{"compound": "IrScF6", "space_group": "R-3", "method": "r2SCAN meta-GGA", "volume of the unit cell (hexagonal axes, 24 atoms) [Å³]": 323.0}
{"compound": "TiCo2Ga", "space_group": "Fm-3m", "method": "PET-OMat-S (machine-learned potential)", "cell volume V [Å³]": 197.6, "number of formula units Z": 4}
{"compound": "Cu5Mg", "space_group": "P6/mmm", "method": "SevenNet-0 (machine-learned potential)", "unit cell volume [Å³]": 84.15, "number of formula units Z": 1}
{"compound": "Yb2Pd2Cd", "space_group": "P4/mbm", "method": "r2SCAN meta-GGA", "unit cell volume (10 atoms) [Å³]": 216.9, "volume per atom [Å³]": 21.69}